{"formula": "Cu3(AsO4)2", "sg": "P-1", "xc": "r2SCAN meta-GGA", "root-mean-square displacement of Cu along one axis at 298 K [Å]": 0.095, "root-mean-square displacement of As along one axis at 298 K [Å]": 0.074, "root-mean-square displacement of O along one axis at 298 K [Å]": 0.097}
{"formula": "LaY3Sc4O12", "sg": "Pm", "xc": "r2SCAN meta-GGA", "root-mean-square displacement of La along one axis at 298 K [Å]": 0.070, "root-mean-square displacement of Y along one axis at 298 K [Å]": 0.074, "root-mean-square displacement of Sc along one axis at 298 K [Å]": 0.063, "root-mean-square displacement of O along one axis at 298 K [Å]": 0.083}
{"formula": "CsMnCl3·2H2O", "sg": "Pcca", "xc": "r2SCAN+U", "root-mean-square displacement of Cs along one axis at 298 K [Å]": 0.188, "root-mean-square displacement of Mn along one axis at 298 K [Å]": 0.138, "root-mean-square displacement of O along one axis at 298 K [Å]": 0.170, "root-mean-square displacement of H along one axis at 298 K [Å]": 0.214, "root-mean-square displacement of Cl along one axis at 298 K [Å]": 0.153}
{"formula": "ZrNiP2", "sg": "P4/nmm", "xc": "r2SCAN meta-GGA", "root-mean-square displacement of Zr along one axis at 298 K [Å]": 0.065, "root-mean-square displacement of Ni along one axis at 298 K [Å]": 0.072, "root-mean-square displacement of P along one axis at 298 K [Å]": 0.071}
{"formula": "CdSc2S4", "sg": "Fd-3m", "xc": "r2SCAN meta-GGA", "root-mean-square displacement of Cd along one axis at 298 K [Å]": 0.105, "root-mean-square displacement of Sc along one axis at 298 K [Å]": 0.097, "root-mean-square displacement of S along one axis at 298 K [Å]": 0.094}
{"formula": "Na2PdF4", "sg": "P21/c", "xc": "r2SCAN meta-GGA", "root-mean-square displacement of Na along one axis at 298 K [Å]": 0.128, "root-mean-square displacement of Pd along one axis at 298 K [Å]": 0.100, "root-mean-square displacement of F along one axis at 298 K [Å]": 0.129}
{"formula": "magnesite (MgCO3)", "sg": "R-3c", "xc": "r2SCAN meta-GGA", "root-mean-square displacement of Mg along one axis at 298 K [Å]": 0.074, "root-mean-square displacement of C along one axis at 298 K [Å]": 0.067, "root-mean-square displacement of O along one axis at 298 K [Å]": 0.078}
{"formula": "Ba3Ho2Cu2PtO10", "sg": "C2/m", "xc": "r2SCAN meta-GGA", "root-mean-square displacement of Ba along one axis at 298 K [Å]": 0.086, "root-mean-square displacement of Ho along one axis at 298 K [Å]": 0.065, "root-mean-square displacement of Cu along one axis at 298 K [Å]": 0.072, "root-mean-square displacement of Pt along one axis at 298 K [Å]": 0.056, "root-mean-square displacement of O along one axis at 298 K [Å]": 0.086}
{"formula": "LaRu4P12", "sg": "Im-3", "xc": "r2SCAN meta-GGA", "root-mean-square displacement of La along one axis at 298 K [Å]": 0.084, "root-mean-square displacement of Ru along one axis at 298 K [Å]": 0.050, "root-mean-square displacement of P along one axis at 298 K [Å]": 0.061}
{"formula": "half-Heusler TaCoSn", "sg": "F-43m", "xc": "r2SCAN meta-GGA", "root-mean-square displacement of Ta along one axis at 298 K [Å]": 0.057, "root-mean-square displacement of Co along one axis at 298 K [Å]": 0.059, "root-mean-square displacement of Sn along one axis at 298 K [Å]": 0.060}
{"formula": "Ag2AlTe3", "sg": "Cc", "xc": "r2SCAN+rVV10", "root-mean-square displacement of Ag along one axis at 298 K [Å]": 0.173, "root-mean-square displacement of Al along one axis at 298 K [Å]": 0.141, "root-mean-square displacement of Te along one axis at 298 K [Å]": 0.145}
{"formula": "SnSe3", "sg": "P21/m", "xc": "r2SCAN+rVV10", "root-mean-square displacement of Sn along one axis at 298 K [Å]": 0.127, "root-mean-square displacement of Se along one axis at 298 K [Å]": 0.145}
{"formula": "CsVBr3", "sg": "P63/mmc", "xc": "r2SCAN+U+rVV10", "root-mean-square displacement of Cs along one axis at 298 K [Å]": 0.166, "root-mean-square displacement of V along one axis at 298 K [Å]": 0.121, "root-mean-square displacement of Br along one axis at 298 K [Å]": 0.139}
{"formula": "L10 FePd", "sg": "P4/mmm", "xc": "r2SCAN meta-GGA", "root-mean-square displacement of Fe along one axis at 298 K [Å]": 0.079, "root-mean-square displacement of Pd along one axis at 298 K [Å]": 0.071}
{"formula": "NiRhP", "sg": "P4/nmm", "xc": "r2SCAN meta-GGA", "root-mean-square displacement of Ni along one axis at 298 K [Å]": 0.067, "root-mean-square displacement of Rh along one axis at 298 K [Å]": 0.072, "root-mean-square displacement of P along one axis at 298 K [Å]": 0.066}
{"formula": "Ca2ZrTiSi2O10", "sg": "P-1", "xc": "r2SCAN meta-GGA", "root-mean-square displacement of Ca along one axis at 298 K [Å]": 0.104, "root-mean-square displacement of Zr along one axis at 298 K [Å]": 0.065, "root-mean-square displacement of Ti along one axis at 298 K [Å]": 0.066, "root-mean-square displacement of Si along one axis at 298 K [Å]": 0.063, "root-mean-square displacement of O along one axis at 298 K [Å]": 0.082}
{"formula": "BaP8", "sg": "P-1", "xc": "r2SCAN meta-GGA", "root-mean-square displacement of Ba along one axis at 298 K [Å]": 0.108, "root-mean-square displacement of P along one axis at 298 K [Å]": 0.097}
{"formula": "Gd3CdAlS7", "sg": "P63", "xc": "r2SCAN meta-GGA", "root-mean-square displacement of Gd along one axis at 298 K [Å]": 0.095, "root-mean-square displacement of Cd along one axis at 298 K [Å]": 0.099, "root-mean-square displacement of Al along one axis at 298 K [Å]": 0.090, "root-mean-square displacement of S along one axis at 298 K [Å]": 0.092}
{"formula": "Al4Cr2O9", "sg": "P-3c1", "xc": "r2SCAN+U", "root-mean-square displacement of Al along one axis at 298 K [Å]": 0.054, "root-mean-square displacement of Cr along one axis at 298 K [Å]": 0.048, "root-mean-square displacement of O along one axis at 298 K [Å]": 0.058}